Computed values

r2SCAN meta-GGA predicts that Ag2Ca3Ge2 (Pbcm, #57) has an energy above hull of 26 meV/atom, a cohesive energy of 3.35 eV/atom, a states at Fermi level of 0.15 per eV per atom, an unenhanced Sommerfeld coefficient of 2.52 mJ/(mol K²) and a density of 4.86 g/cm³. r2SCAN meta-GGA gives BiGaBa4 (C2/c, #15) an energy above hull of 41 meV/atom, a cohesive energy of 2.85 eV/atom, a states at Fermi level of 0.40 per eV per atom, an unenhanced Sommerfeld coefficient of 5.64 mJ/(mol K²), a density of 4.92 g/cm³ and a formation energy with spin-orbit coupling of -0.628 eV/atom. r2SCAN meta-GGA gives SrCoN3 (C2/m) a vibrational entropy (50 K) of 13.5 J/(mol K), a vibrational entropy (100 K) of 39.5 J/(mol K), a vibrational entropy (200 K) of 84.0 J/(mol K), a vibrational entropy (298 K) of 118.5 J/(mol K), a vibrational entropy (600 K) of 191.0 J/(mol K) and a vibrational entropy (1000 K) of 249.5 J/(mol K). PBEsol+DMFT gives HfCo2BGe (I4mm) an electronic heat capacity coefficient γ of 8.655 mJ/(mol K²). r2SCAN meta-GGA predicts that BiPd6Sb2 (P-62m, #189) has an energy above hull of 92 meV/atom, a cohesive energy of 3.88 eV/atom, a states at Fermi level of 0.61 per eV per atom, an unenhanced Sommerfeld coefficient of 12.87 mJ/(mol K²), a density of 11.27 g/cm³ and a formation energy with spin-orbit coupling of -0.299 eV/atom. r2SCAN meta-GGA gives pseudowollastonite-type BaGeO3 a vibrational entropy (50 K) of 12.5 J/(mol K), a vibrational entropy (100 K) of 39.5 J/(mol K), a vibrational entropy (200 K) of 86.5 J/(mol K), a vibrational entropy (298 K) of 122.5 J/(mol K), a vibrational entropy (600 K) of 197.5 J/(mol K) and a vibrational entropy (1000 K) of 258.5 J/(mol K). PBEsol+DMFT predicts that Ti2ZrC (Cmmm, #65) has an electronic heat capacity coefficient γ of 9.772 mJ/(mol K²). ab initio molecular dynamics (r2SCAN, at a learned potential's melting point) gives BiAuCa (P6_3mc, #186) a heat of fusion by ab initio dynamics of 51.9 kJ/mol, a change of volume on melting of 5.5 %, a volume of the crystal at the calculated melting point, by ab initio dynamics of 28.72 Å³ per atom, a density of the melt at the calculated melting point, by ab initio dynamics of 8.15 g/cm³ and a density of states at the Fermi level of the melt at the calculated melting point, by ab initio dynamics of 0.38 per eV and atom. PBEsol+DMFT predicts that AgCo7 (Cm, #8) has an electronic heat capacity coefficient γ of 145.44 mJ/(mol K²). a learned potential, quasi-harmonic to first order, at constant pressure, without any electrons' part, on a structure that the potential relaxed and DFT didn't predicts that Y2Zr3W3N12 (I41/acd) has a heat capacity at constant pressure at 300 K by a learned potential of 370 J/(mol K). DFT (PBEsol) predicts that M'-LuTaO4 (P2/c) has a mean linear thermal expansion coefficient at 300 K of 9.263 10⁻⁶/K, a mean Grüneisen parameter at 300 K of 1.436, a heat capacity at constant pressure at 300 K of 115.68 J/(mol K) and an entropy at 298.15 K of 122.04 J/(mol K). r2SCAN meta-GGA gives Al3RuSc3Ge2 (P-62m, #189) an energy above hull of 0.0 meV/atom, a cohesive energy of 4.95 eV/atom, a states at Fermi level of 0.23 per eV per atom, an unenhanced Sommerfeld coefficient of 4.86 mJ/(mol K²) and a density of 4.90 g/cm³. r2SCAN meta-GGA predicts that IrRh5W2 (Amm2, #38) has an energy above hull of 0.0 meV/atom, a cohesive energy of 6.58 eV/atom, a states at Fermi level of 0.73 per eV per atom, an unenhanced Sommerfeld coefficient of 13.84 mJ/(mol K²), a density of 15.81 g/cm³ and a formation energy with spin-orbit coupling of -0.295 eV/atom. r2SCAN meta-GGA predicts that LaNi2 (C2/m) has an energy above hull of 38 meV/atom, a cohesive energy of 4.65 eV/atom, a states at Fermi level of 0.80 per eV per atom, an unenhanced Sommerfeld coefficient of 5.61 mJ/(mol K²) and a density of 7.66 g/cm³. In the lab, LaNi2 (phase not stated) shows a Sommerfeld coefficient of 12.519 mJ/(mol K²) (low-temperature heat capacity). r2SCAN meta-GGA predicts that Mg2Rh5B3 (P4/mbm) has an energy above hull of 0.0 meV/atom, a cohesive energy of 5.48 eV/atom, a states at Fermi level of 0.26 per eV per atom, an unenhanced Sommerfeld coefficient of 6.1 mJ/(mol K²) and a density of 8.49 g/cm³. PBEsol+DMFT predicts that Pt6RhCo2Sc3 (C2/m, #12) has an electronic heat capacity coefficient γ of 104.16 mJ/(mol K²).